Computed values

Crystal & Symmetry & Case & Functional & Result \\
\hline
Al2TeO6 & P42/mnm & holes & HSE06+SOC & thermoelectric power (TEP) at 300 K with doping of 1e+18 per cubic centimetre 528 μV/K; thermoelectric power (TEP) at 300 K with doping of 1e+19 per cubic centimetre 332 μV/K; thermoelectric power (TEP) at 300 K with doping of 1e+20 per cubic centimetre 151 μV/K \\
rock-salt samarium bismuthide & - & hole transport & HSE06 & thermoelectric power (TEP) at 300 K with doping of 1e+18 per cubic centimetre -4 μV/K; thermoelectric power (TEP) at 300 K with doping of 1e+19 per cubic centimetre -4 μV/K; thermoelectric power (TEP) at 300 K with doping of 1e+20 per cubic centimetre -4 μV/K; thermoelectric power (TEP) at 300 K with doping of 1e+21 per cubic centimetre 5 μV/K \\